MgPtTeO6 [P-31c], at 300 K
functional: DFT (r2SCAN)
lattice thermal conductivity along the a axis: 23 W/mK
lattice thermal conductivity along the b axis: 23 W/mK
lattice thermal conductivity along the c axis: 5.8 W/mK